Simulation summary

According to r2SCAN+rVV10, a (11-20)-oriented rhombohedral ordered CdTe0.25Se0.75 surface in R3m (top layer Cd4TeSe3, then Cd4TeSe3) has an isotropic surface stress f (tensile positive) of 0.3 N/m.
At the DFT (r2SCAN) level, a (0001)-oriented NiAs-type nickel bismuthide surface (top layer half a plane of Ni, then Bi) shows an isotropic surface stress f (tensile positive) of 1.7 N/m.
At the DFT (r2SCAN) level, the (10-11) facet of hexagonal FeNb4S8 (iron niobium sulfide) in P63/mmc (top layer half a plane of Fe, then 2 S, 2 S and 4 Nb) shows an isotropic surface stress f (tensile positive) of 0.5 N/m.
At the DFT (r2SCAN) level, a (011)-oriented orthorhombic Tb-Al compound TbAl4 surface in Imma (top layer half a plane of Al, then Al and Al) shows an isotropic surface stress f (tensile positive) of 1.9 N/m.
At the DFT (r2SCAN) level, the (102) surface of HoBi2O4Cl in P4/mmm (ending in O over O and Bi) (remark: 4f levels left out) shows an isotropic surface stress f (tensile positive) of 1.1 N/m.
At the r2SCAN+rVV10 level, the (110) facet of orthorhombic Ag2FeSnSe4 (silver iron tin selenide) in Pmn21 (top layer FeSe, then Se) shows an isotropic surface stress f (tensile positive) of 0.1 N/m.
At the DFT (r2SCAN) level, the (103) surface of SrRu2As2 in I4/mmm (ending in Ru over As) shows an isotropic surface stress f (tensile positive) of 0.9 N/m.
According to DFT (r2SCAN), a (0001)-oriented rhombohedral ordered In0.5Ga0.5O surface in R-3m (top layer half a plane of In, then O) has an isotropic surface stress f (tensile positive) of 1.1 N/m.
At the DFT (r2SCAN) level, the (10-11) surface of Ag7ZnF12 in R-3 (ending in half a plane of Ag over F) shows an isotropic surface stress f (tensile positive) of -0.1 N/m.
At the DFT (r2SCAN) level, a (001)-oriented tetragonal Nb-Rh-Pt compound Nb2RhPt surface in I4/mmm (top layer half a plane of RhPt, then 2 Nb) shows an isotropic surface stress f (tensile positive) of 2.4 N/m.
At the DFT (r2SCAN) level, a (130)-oriented orthorhombic Ta3SiN surface in Cmcm (top layer Si, then Ta) shows an isotropic surface stress f (tensile positive) of 3.5 N/m.
According to r2SCAN+rVV10, a (001)-oriented tetragonal CuGa3As2Te2 surface in P-4m2 (top layer half a plane of Cu, then Te) has an isotropic surface stress f (tensile positive) of -0.3 N/m.
At the r2SCAN+rVV10 level, a (100)-oriented triclinic C4H7N8NaO3 surface in P-1 (top layer H, then HON) shows an isotropic surface stress f (tensile positive) of -0.1 N/m.
At the r2SCAN+rVV10 level, a (11-20)-oriented rhombohedral ordered ZnTe0.25Se0.75 surface in R3m (top layer Zn4TeSe3, then Zn4TeSe3) shows an isotropic surface stress f (tensile positive) of 0.4 N/m.
At the DFT (r2SCAN) level, the (101) surface of MnFeAl2 in I4/mmm (ending in half a plane of Mn over Al) shows an isotropic surface stress f (tensile positive) of 2.5 N/m.
At the DFT (r2SCAN) level, the (10-2) surface of Y4C7 in P21/c (ending in C over YC, C and Y) shows an isotropic surface stress f (tensile positive) of 1.3 N/m.
At the DFT (r2SCAN) level, the (101) facet of orthorhombic LiCa2InGe2 (lithium calcium indium germanide) in Pnma (top layer Li, then LiGe) shows an isotropic surface stress f (tensile positive) of 0.4 N/m.
According to DFT (r2SCAN), the (110) facet of orthorhombic Ba2PtO3 (barium platinum oxide) in Immm (top layer half a plane of O, then Ba2PtO2) has an isotropic surface stress f (tensile positive) of 1.0 N/m.
According to r2SCAN+rVV10, a (110)-oriented orthorhombic Sr5Ge2P6 surface in Pbam (top layer Sr, then P, Sr and GeP) has an isotropic surface stress f (tensile positive) of -0.7 N/m.
At the DFT (r2SCAN) level, the (10-10) surface of TiP-type HfP in P63/mmc (ending in P (out of Hf2P) over 2 Hf (out of Hf2P) and 2 P) shows an isotropic surface stress f (tensile positive) of 0.9 N/m.
According to DFT (r2SCAN), a (10-1)-oriented monoclinic CaBiO2F surface in P21/m (top layer O, then CaBi) has an isotropic surface stress f (tensile positive) of 0.1 N/m.
At the DFT (r2SCAN) level, a (100)-oriented tetragonal Ho-Au-Sn compound Ho2Au2Sn surface in P42/mnm (top layer half a plane of Sn, then 2 Au) shows an isotropic surface stress f (tensile positive) of 2.0 N/m.
According to r2SCAN+rVV10, a (11-2)-oriented monoclinic AsTeSe surface in C2/m (top layer AsTeSe, then AsTeSe) has an isotropic surface stress f (tensile positive) of -0.2 N/m.
According to DFT (r2SCAN), a (110)-oriented C15 NbCr2 surface (top layer half a plane of Cr, then NbCr) has an isotropic surface stress f (tensile positive) of 3.6 N/m.
At the DFT (r2SCAN) level, the (101) facet of powellite (calcium molybdate) (top layer CaO, then O) shows an isotropic surface stress f (tensile positive) of -0.1 N/m.
According to DFT (r2SCAN), the (101) facet of tetragonal CaIr2Ge2 (calcium iridium germanide) in I4/mmm (top layer Ge, then Ir) has an isotropic surface stress f (tensile positive) of -0.7 N/m.
At the r2SCAN+rVV10 level, the (001) surface of Sr2In3Bi3 in Pmmm (ending in half a plane of InBi over In) shows an isotropic surface stress f (tensile positive) of -0.1 N/m.
At the DFT (r2SCAN) level, the (10-11) facet of rhombohedral CaIr3Si7 (calcium iridium silicide) in R-3c (top layer half a plane of IrSi, then Si) shows an isotropic surface stress f (tensile positive) of 0.7 N/m.
According to r2SCAN+rVV10, the (110) surface of Ba3MgO in Pm-3m (ending in half a plane of Ba over BaMgO) has an isotropic surface stress f (tensile positive) of 0.1 N/m.
At the DFT (r2SCAN) level, a (01-12)-oriented rhombohedral Mn-Co-Al compound MnCo2Al4 surface in R-3m (top layer half a plane of Mn, then Al) shows an isotropic surface stress f (tensile positive) of 1.7 N/m.
According to DFT (r2SCAN), a (10-1)-oriented monoclinic AgAsSe surface in P21 (top layer Ag, then AsSe) has an isotropic surface stress f (tensile positive) of -0.3 N/m.
According to r2SCAN+rVV10, the (010) surface of Ba2P7Br in P21/m (ending in half a plane of P over P, Ba2P3Br, P, 2 P and P) has an isotropic surface stress f (tensile positive) of 0.1 N/m.